Simulation summary

r2SCAN+rVV10 gives Hg3O10SeTe2 in P2_1, No. 4 a ρ_calc of 7.60 g/cm3, an energy relative to competing phases of 40 meV/atom and a cohesive energy of 3.21 eV per atom.
r2SCAN+U gives F7IrNi in Imma, No. 74 a ρ_calc of 4.89 g/cm3 and an energy relative to competing phases of 12 meV/atom.
PBE+U gives Ba2CoSi2O7 in C2/c a ρ_calc of 4.51 g/cm3.
r²SCAN predicts that AuSbSr in P6_3/mmc, No. 194 has a ρ_calc of 7.96 g/cm3, a cohesive energy of 3.61 eV per atom and a DOS at the Fermi level of 0.03 per eV per atom.
r²SCAN predicts that Ag2CuF6 in P2_1/c, No. 14 has a ρ_calc of 5.49 g/cm3 and a cohesive energy of 3.14 eV per atom.
r²SCAN predicts that Hg2K in P6/mmm, No. 191 has a ρ_calc of 7.85 g/cm3, an energy relative to competing phases of 17 meV/atom, a cohesive energy of 0.88 eV per atom and a DOS at the Fermi level of 0.51 per eV per atom. Measurements on Hg2K (α, Hg2K type, orthorhombic, Imma) find a density of 7.95 g/cm³.
r²SCAN gives Heusler Co2SnZr a ρ_calc of 8.87 g/cm3, an energy relative to competing phases of -40 meV/atom, a cohesive energy of 5.00 eV per atom and a DOS at the Fermi level of 0.19 per eV per atom. In experiments on Co2SnZr (Fm-3m), the density is 8.99 g/cm³ (AlCu2Mn type, X-ray density).
r2SCAN+rVV10 gives MgBe(BH4)4 in P-4 a ρ_calc of 0.99 g/cm3 and a cohesive energy of 3.25 eV per atom.
BEEF-vdW predicts that Ac3Ir2RuSn3 in P-62m, No. 189 has a ρ_calc of 11.11 g/cm3 and a DOS at the Fermi level of 0.68 per eV per atom.
r²SCAN gives Na2Au3Tl2 in P6/mmm a ρ_calc of 10.75 g/cm3, an energy relative to competing phases of 68 meV/atom, a cohesive energy of 2.58 eV per atom and a DOS at the Fermi level of 0.40 per eV per atom.
r²SCAN predicts that CoScSi2 in Pnma, No. 62 has a ρ_calc of 4.81 g/cm3, a cohesive energy of 5.20 eV per atom and a DOS at the Fermi level of 0.20 per eV per atom.
r2SCAN+rVV10 gives ordered CsBr0.75Cl2.25 in Pm, No. 6 a ρ_calc of 3.37 g/cm3, an energy relative to competing phases of 8 meV/atom and a cohesive energy of 2.54 eV per atom.
r2SCAN+U+rVV10 predicts that FeMoCl6 in P-62m has a ρ_calc of 3.05 g/cm3 and an energy relative to competing phases of 51 meV/atom.
r²SCAN gives IK4LiO6 in C2/m, No. 12 a ρ_calc of 3.44 g/cm3 and a cohesive energy of 3.35 eV per atom.
GGA-PBEsol predicts that AlBe4Cr in P3m1, No. 156 has a ρ_calc of 3.38 g/cm3 and a DOS at the Fermi level of 0.38 per eV per atom.
r2SCAN+rVV10 predicts that CsP3Zn4 in R-3m, No. 166 has a ρ_calc of 4.81 g/cm3, an energy relative to competing phases of 30 meV/atom and a cohesive energy of 2.66 eV per atom.
r²SCAN predicts that N3NbZr in R-3, No. 148 has a ρ_calc of 6.13 g/cm3, an energy relative to competing phases of 54 meV/atom and a cohesive energy of 6.66 eV per atom.
r2SCAN+U gives FeF5 in I4/m a ρ_calc of 3.20 g/cm3, an energy relative to competing phases of 92 meV/atom and a DOS at the Fermi level of 0.75 per eV per atom.
r²SCAN gives Ba3Os4P6Re2 in I4/mmm, No. 139 a ρ_calc of 9.45 g/cm3, an energy relative to competing phases of 19 meV/atom, a cohesive energy of 5.68 eV per atom and a DOS at the Fermi level of 0.46 per eV per atom.
r²SCAN predicts that Ca3PH2Br in P4/mmm has a ρ_calc of 2.22 g/cm3 and an energy relative to competing phases of 205 meV/atom.
r²SCAN predicts that strontium hydroxyfluoride (Sr(OH)F) in Pmn2_1, No. 31 has a ρ_calc of 3.53 g/cm3 and an energy relative to competing phases of 31 meV/atom.
r2SCAN+U predicts that MnO4Sn in Cmmm, No. 65 has a ρ_calc of 6.15 g/cm3.
r²SCAN gives FeH4Zr in Cmc2_1, No. 36 a ρ_calc of 5.78 g/cm3, an energy relative to competing phases of 37 meV/atom, a cohesive energy of 3.56 eV per atom and a DOS at the Fermi level of 0.18 per eV per atom.
r2SCAN+U gives hexagonal Cs2NaFeF6 in R-3m a ρ_calc of 4.43 g/cm3 and an energy relative to competing phases of -36 meV/atom.